{"formula": "(HfO2)0.491(SiO2)0.297(Al2O3)0.143(ZrO2)0.069 glass", "xc": "r2SCAN+rVV10", "remark": "a learned potential made the glass", "gravimetric density [g/cm3]": 6.037, "modulus of elasticity [GPa]": 127.034, "⟨CN_cation⟩": 5.255, "mean bond length ⟨d⟩ [angstrom]": 1.946, "formation energy E_f [eV/atom]": -3.390}
{"formula": "titanium copper silicide (TiCuSi)", "sg": "P-62m", "xc": "DFT-r2SCAN", "volumetric mass density [g/cm3]": 5.65, "signed distance to the hull of all other phases (positive above) [meV atom⁻¹]": 25, "E_coh per atom [eV/atom]": 4.96, "total DOS at the Fermi energy [per eV per atom]": 0.26}
{"formula": "barium thulium copper sulfide (BaTmCuS3)", "sg": "Pnma", "xc": "DFT-r2SCAN", "volumetric mass density [g/cm3]": 5.49, "signed distance to the hull of all other phases (positive above) [meV atom⁻¹]": 41}
{"formula": "YScSi2O7", "sg": "C2", "xc": "DFT-PBEsol", "volumetric mass density [g/cm3]": 3.759, "mean nearest-neighbour distance [angstrom]": 1.731, "cell parameter a [angstrom]": 6.689, "b-axis lattice constant [angstrom]": 8.675, "unit-cell edge length c [angstrom]": 4.695, "β angle of the conventional unit cell [°]": 101.6}
{"formula": "molybdenum chromium germanide (MoCrGe4)", "sg": "F222", "xc": "DFT-PBEsol", "volumetric mass density [g/cm3]": 8.49, "signed distance to the hull of all other phases (positive above) [meV atom⁻¹]": 127, "total DOS at the Fermi energy [per eV per atom]": 0.32}
{"formula": "VFe8 intermetallic", "sg": "I4/mmm", "xc": "DFT-r2SCAN", "volumetric mass density [g/cm3]": 7.80}
{"formula": "U2Pt2In intermetallic", "sg": "P4/mbm", "xc": "DFT-r2SCAN", "volumetric mass density [g/cm3]": 14.4}
{"formula": "indium selenide (In3Se2)", "sg": "R-3m", "xc": "r2SCAN+rVV10", "volumetric mass density [g/cm3]": 5.55, "signed distance to the hull of all other phases (positive above) [meV atom⁻¹]": 134, "E_coh per atom [eV/atom]": 3.06, "total DOS at the Fermi energy [per eV per atom]": 0.14}
{"formula": "ordered Zr0.5Ti0.5Zn5", "sg": "C2/m", "xc": "DFT-r2SCAN", "volumetric mass density [g/cm3]": 7.287, "mean nearest-neighbour distance [angstrom]": 2.646, "cell parameter a [angstrom]": 7.963, "b-axis lattice constant [angstrom]": 8.131, "unit-cell edge length c [angstrom]": 5.920, "β angle of the conventional unit cell [°]": 109.5}
{"formula": "non-crystalline Si25.9Al8.5B6.1O31.6N28", "xc": "r2SCAN+rVV10", "remark": "a learned potential made the glass", "gravimetric density [g/cm3]": 2.650, "modulus of elasticity [GPa]": 137.869, "⟨CN_cation⟩": 3.865, "mean bond length ⟨d⟩ [angstrom]": 1.694, "formation energy E_f [eV/atom]": -1.967}
{"formula": "silver chromium telluride (AgCr2Te4)", "sg": "Fd-3m", "xc": "DFT-r2SCAN", "volumetric mass density [g/cm3]": 6.32, "signed distance to the hull of all other phases (positive above) [meV atom⁻¹]": -30, "E_coh per atom [eV/atom]": 3.09, "total DOS at the Fermi energy [per eV per atom]": 0.38}
{"formula": "Al3NAs2", "sg": "P3m1", "xc": "DFT-r2SCAN", "volumetric mass density [g/cm3]": 3.697, "mean nearest-neighbour distance [angstrom]": 2.175, "cell parameter a [angstrom]": 3.715, "unit-cell edge length c [angstrom]": 18.40, "average Al-site bond length (first coordination sphere) [angstrom]": 2.267}